Computed values

Within r2SCAN, InGaBi2 (I-42d, #122) is found to have a cell volume V of 562.4 Å³, a number of formula units Z of 4 and a volume per atom of 35.15 Å³.
Na2BrCl5 (C2/m) was studied in r2SCAN+rVV10, where its unit cell volume equals 429.4 Å³ and its number of formula units Z equals 2.
Within MACE-MPA-0 (machine-learned potential), In2AlN3 (Cm, #8) is found to have a unit-cell volume (Z = 4) of 338.4 Å³ and a volume per atom of 14.10 Å³.
tI32-BaGe3 was studied in HSEsol, where its unit-cell volume equals 748.0 Å³ and its number of atoms in the cell equals 32.
Within PBE+U, K5Mn2FeO6 (I-42d, #122) is found to have a cell volume of 1073 Å³ and a number of atoms in the cell of 56.
Ta2W3S8Se2 (Cm, #8) was studied in rVV10, where its cell volume (Z = 2) equals 590.9 Å³.
Within PET-OMAD-S (machine-learned potential), Sc6GaN7 (R-3m, #166) is found to have a unit cell volume (hexagonal axes, 42 atoms) of 457.1 Å³ and a volume per atom of 10.88 Å³.
CaFe2Si4O12 (C2, #5) was studied in MACE-MPA-0 (machine-learned potential) (remark: not the ground state), where its unit cell volume equals 446.6 Å³, its number of formula units Z equals 2 and its volume per atom equals 11.75 Å³.
Within r2SCAN, CoRh2Zn (P4/mmm) is found to have a conventional cell volume of 52.76 Å³ and a number of atoms in the cell of 4.
KCuS (Cmcm, #63) was studied in r2SCAN+rVV10, where its volume of the conventional unit cell equals 317.4 Å³ and its number of atoms in the cell equals 12.
Within r2SCAN, chalcopyrite magnesium silicon diphosphide is found to have a volume of the conventional unit cell of 333.7 Å³, a number of formula units Z of 4 and a volume per atom of 20.86 Å³.
Sc3InN4 (C2/m, #12) was studied in SevenNet-0 (machine-learned potential), where its volume of the unit cell equals 188.3 Å³ and its number of formula units Z equals 2.